Within DFT-r2SCAN, Rh2MnAl [P4/mmm] is found to have an energy above hull of 15 meV/atom, a cohesive energy of 5.26 eV/atom, a states at Fermi level of 0.43 per eV per atom, an unenhanced Sommerfeld coefficient of 4.08 mJ/(mol K²) and a density of 8.77 g/cm³.
KVS3 [P21/m] was studied in r²SCAN+rVV10, where its energy above hull equals 66 meV/atom, its cohesive energy equals 4.12 eV/atom, its states at Fermi level equals 0.06 per eV per atom, its unenhanced Sommerfeld coefficient equals 0.70 mJ/(mol K²) and its density equals 2.58 g/cm³.
Y3Pt7Au2 [R-3m] was studied in DFT-r2SCAN, where its energy above hull equals 80 meV/atom, its cohesive energy equals 5.84 eV/atom, its states at Fermi level equals 0.54 per eV per atom, its unenhanced Sommerfeld coefficient equals 15.1 mJ/(mol K²), its density equals 14.96 g/cm³ and its formation energy with spin-orbit coupling equals -0.920 eV/atom.
Within DFT-r2SCAN, RhIr2Sn4 [R-3m, no. 166] is found to have an energy above hull of 43 meV/atom, a cohesive energy of 4.97 eV/atom, a states at Fermi level of 0.36 per eV per atom, an unenhanced Sommerfeld coefficient of 5.95 mJ/(mol K²), a density of 11.26 g/cm³ and a formation energy with spin-orbit coupling of -0.285 eV/atom.